DFT results

At the r²SCAN level, Mn4MgS8 [F-43m, cubic] shows a magnesium electric field gradient (Vzz) of 0.00 ×10²¹ V/m², a manganese electric field gradient (Vzz) of -0.60 ×10²¹ V/m², an asymmetry parameter η of the Mn EFG tensor of 0.00, a magnitude of e²qQ/h at the Mn site of 4.77 MHz and a highest NQR transition frequency for Mn of 1.43 MHz.
According to r²SCAN, SnZnSb2 [I-42d, tetragonal] has an enthalpy of formation of -0.1 eV per atom.
At the r²SCAN level, YbAsO4 [I41/amd] (at 300 K) shows a median free path ℓ of the phonons that carry heat of 42 nm, a median group velocity of heat-carrying phonons of 3.0 km/s and a median phonon scattering time for heat-carrying modes of 14 ps.
According to r²SCAN, AlIrBa [Pnma, orthorhombic] has an unscreened Drude plasma energy of 3.14 eV, a minimum principal-axis bare plasma energy ħω_p,min of 2.69 eV, a ħω of the lowest plasmon of 9.87 eV, a plasmonic quality factor −ε1/ε2 at 633 nm of 0.02, an opaque-surface solar absorptance α_sol of 44 % and a VLT (10 nm film) of 28 %.
According to r²SCAN, In2PbCaO6 [R3, rhombohedral] has a ⟨q_Bader⟩(Ca) of 1.60 e, a ⟨q_Bader⟩(Pb) of 2.09 e, a ⟨q_Bader⟩(In) of 1.95 e and a ⟨q_Bader⟩(O) of -1.26 e.
According to r²SCAN+rVV10, P63/mmc VP(10-10) on Fm-3m Ca(100) has an ideal work of separation of 1.72 J/m², a minimum interfacial distance of 2.75 Å and a contact potential difference Φ(VP) − Φ(Ca) of 2.06 eV.
According to r²SCAN, In4Mg3La2 [Cmce, orthorhombic] has an enthalpy of formation of -0.4 eV per atom.
At the r²SCAN + SOC level, AlRh6Fe [C2/m, monoclinic] shows a magnetocrystalline anisotropy energy per unit volume of 0.38 MJ/m³ and an anisotropy energy E_ani of 0.26 meV per magnetic atom.
At the r²SCAN+U level, CoK2F4 [C2/m, monoclinic] shows a second-order elastic constant C46 of 0.0 GPa.
According to r²SCAN, Yb2OS2 [P2_1/c, monoclinic] has a dNN(Yb–O) of 2.21 Å and a dNN(Yb–S) of 2.69 Å.
At the r²SCAN level, the (100) facet of MgTm2Ge2 [P4/mbm, tetragonal] (terminated by a half layer of Mg over Ge) shows a WF of 3.9 eV.
At the r²SCAN with HSE06 band edges level, Fe on Sc's site in thortveitite-type Sc2Ge2O7 [C2/m] (in the growth that favours it most) (remark: further charges may be stable; The perfect crystal gains by a distortion that a defect or a carrier set off in another calculation, so it is probably unstable at 0 K, and these numbers are for the undistorted form) shows a charge-state +3 formation energy (EF at the VB maximum) of -2.76 eV, a charge-state +2 formation energy (EF at the VB maximum) of -2.18 eV, a charge-state -1 formation energy (EF at the VB maximum) of 4.41 eV and a charge-state -2 formation energy (EF at the VB maximum) of 10.93 eV.
At the r²SCAN level, ZnRu3Si2 [P-3m1, trigonal] shows a crystallographic density Dx of 9.34 g/cc, an E_hull (compound itself excluded from the hull) of 1 meV/atom, a cohesive energy of the solid of 5.45 eV per atom and a density of states at the Fermi energy of 0.55 per eV per atom.
According to r²SCAN+rVV10, ZnC4N2H4I2 [P2_1/m, monoclinic] has a Zn 3d electron count per atom (filled states) of 10, a zinc 3d band centre (filled states only, valence band top at zero) of -5.78 eV, a C 2p electron count per atom (filled states) of 2.4, a carbon 2p band centre (filled states only, valence band top at zero) of -5.75 eV, a N 2p electron count per atom (filled states) of 3.2 and a nitrogen 2p band centre (filled states only, valence band top at zero) of -5.27 eV.
According to PBEsol+DMFT, Al3NiPt2Hf3 [P-62m, hexagonal] (+0.8% uniaxial strain along [0001]) has a highest long-lived on-site d-electron moment in the paramagnetic (PM) phase of 0.023 Bohr magnetons, a largest instantaneous d-shell magnetic moment of 0.991 Bohr magnetons and a quasiparticle mass enhancement of 1.020.
According to r²SCAN+rVV10, non-crystalline Si–Se (17 at.% Si and 83 at.% Se) (remark: a learned potential made the glass) has a site-averaged Se Born charge of -0.46 e and a site-averaged Si Born charge of 2.26 e.
At the HSE level, Ta2VO6 [P42/mnm] (-1% biaxial strain in the (100) plane) (remark: not the ground state) shows a magnetic moment of 0.3 Bohr magnetons per atom.
At the GGA-PBEsol level, the (010) surface of In2GaP2As [Cm] (6.1 Å film) shows a surface EA of 4.7 eV.
According to r²SCAN, Y2InAl2 [P4/mbm] has an interband imaginary permittivity ε″ at 0.5 eV of 31, an interband imaginary permittivity ε″ at 0.75 eV of 34, an interband imaginary permittivity ε″ at 1 eV of 37, an interband imaginary permittivity ε″ at 1.25 eV of 33, an interband imaginary permittivity ε″ at 1.5 eV of 23 and an interband imaginary permittivity ε″ at 2 eV of 22.
At the r²SCAN+rVV10 level, PrKGeS4 [P2_1, monoclinic] shows a mh* (∥ b) of 0.31 mₑ, a hole effective mass at 5° from the a axis of 4.4 mₑ and a mh at 5° to the (001) plane normal of 21 mₑ.
According to r²SCAN+U+rVV10, CoC2O4·4H2O [P-1, triclinic] has a magnetic moment of 0.0 Bohr magnetons per atom.
At the GGA-PBEsol level, Sc8AsPBi6 [Immm, orthorhombic] (-1% biaxial strain in the (100) plane) shows a D(E) averaged from about 0.4 eV below to about 0.4 eV above EF of 0.277 states/eV per atom, a strain-induced change in total energy of 2.067 meV/atom and an avg. in-plane stress (+ = tension) of -1.356 GPa.
According to r²SCAN with HSE06 band edges, Li on Ga's site in LiGaSi2O6 [C2/c] (remark: The perfect crystal gains by a distortion that a defect or a carrier set off in another calculation, so it is probably unstable at 0 K, and these numbers are for the undistorted form) has an E_ZPL (electron capture, initial charge -1) of 4.47 eV, a reorganisation energy λ for electron capture by a centre of charge -1 of 1.23 eV, a mean phonon energy Eph for capture of an electron by the -1 charge state of 86 meV, a Huang–Rhys factor S (lower bound, electron capture, q = -1) of 14.3, a classical barrier for electron capture by multiphonon emission at a center of charge -1 of 2.13 eV and a luminescence peak if a centre of charge -1 captures an electron radiatively of 3.24 eV.
At the r²SCAN+rVV10 level, Rb3SmP2S8 [P21] shows an enthalpy of formation of -1.3 eV per atom.